According to DFT-PBEsol, TiVN (P4/nmm) (remark: without LO-TO splitting) has a highest zone-center phonon frequency of 646 cm-1.

At the DFT-PBEsol level, intermetallic Zn₂Ag₂Al (I4/mmm, #139) (remark: without LO-TO splitting) shows a highest zone-center phonon frequency of 235 cm-1.